r2SCAN predicts that Cu3Sn (Cmcm) has a volume-specific absorption cross-section σ_abs/V of a small sphere in H₂O (400–700 nm) of 14 μm²/μm³ and a volume-specific absorption cross-section σ_abs/V of a small sphere in H₂O (700–1350 nm) of 5.6 μm²/μm³. r2SCAN predicts that Sr2Pd6GaGe (C2/m) has a calculated energy gap of 0.00 eV. r2SCAN predicts that Ru6Cu2IrCo6 (Cm) (+1.6% uniaxial strain along [001]) (remark: not the ground state; doubtful: two programs disagree under PBEsol) has a magnetization M of 1.14 Bohr magnetons per atom. r2SCAN gives Ho2O2(SO4) (holmium oxysulfate) (C2/c) an effective electron mass in the b direction of 0.70 m_0, an electron effective mass along a direction 3° from [001] of 0.94 m_0 and an electron eff. mass (3° off the (100) normal) of 3.0 m_0.